Calculated properties

[DFT-r2SCAN] ZrMoSi (Pmmn, orthorhombic): absorption cross section per unit volume of a small sphere in water from 400 to 700 nm = 11 μm²/μm³, absorption cross section per unit volume of a small sphere in water from 700 to 1350 nm = 4.5 μm²/μm³
[DFT-r2SCAN] SrCuZn (C2/m, monoclinic): absorption cross section per unit volume of a small sphere in water from 400 to 700 nm = 30 μm²/μm³, absorption cross section per unit volume of a small sphere in water from 700 to 1350 nm = 4.9 μm²/μm³
[DFT-r2SCAN] Mg4ZnIn4 (I4/mmm): absorption cross section per unit volume of a small sphere in water from 400 to 700 nm = 4.3 μm²/μm³, absorption cross section per unit volume of a small sphere in water from 700 to 1350 nm = 1.4 μm²/μm³
[r2SCAN+rVV10] SiBiP (Pc, monoclinic): absorption cross section per unit volume of a small sphere in water from 400 to 700 nm = 10 μm²/μm³, absorption cross section per unit volume of a small sphere in water from 700 to 1350 nm = 11 μm²/μm³
[DFT-r2SCAN] ErS2 (P4/nmm): absorption cross section per unit volume of a small sphere in water from 400 to 700 nm = 32 μm²/μm³, absorption cross section per unit volume of a small sphere in water from 700 to 1350 nm = 2.1 μm²/μm³
[DFT-r2SCAN] Ir2InSi2 (I4/mmm): absorption cross section per unit volume of a small sphere in water from 400 to 700 nm = 15 μm²/μm³, absorption cross section per unit volume of a small sphere in water from 700 to 1350 nm = 6.9 μm²/μm³
[DFT-r2SCAN] WNiRhIr (I-4m2): absorption cross section per unit volume of a small sphere in water from 400 to 700 nm = 6.8 μm²/μm³, absorption cross section per unit volume of a small sphere in water from 700 to 1350 nm = 4.0 μm²/μm³
[DFT-r2SCAN] Y3ZnGa12 (P4/mmm, tetragonal): absorption cross section per unit volume of a small sphere in water from 400 to 700 nm = 7.7 μm²/μm³, absorption cross section per unit volume of a small sphere in water from 700 to 1350 nm = 2.1 μm²/μm³